r2SCAN+SOC gives Tl3VCl7 [Cm] an orbital moments (spins along [1 0 0.83], V) of -0.036 μB and an orbital moments (spins along b, V) of -0.033 μB.

PBEsol predicts that Au<sub>2</sub>PbSb<sub>2</sub> [#12] has a calculated band gap of 0.00 eV.

r2SCAN gives VS [P63/mmc] a thermal expansion at 300 K (a) of 10.0 ppm/K, a thermal expansion at 300 K (b) of 10.0 ppm/K and a thermal expansion at 300 K (c) of 10.3 ppm/K.

r2SCAN predicts that B<sub>2</sub>GdRu<sub>2</sub> [#70] has a rms displacement at 298 K (Gd, a) of 0.096 Å, a rms displacement at 298 K (Gd, b) of 0.072 Å, a rms displacement at 298 K (Gd, c) of 0.094 Å, a rms displacement at 298 K (Ru, a) of 0.071 Å, a rms displacement at 298 K (Ru, b) of 0.074 Å and a rms displacement at 298 K (Ru, c) of 0.067 Å.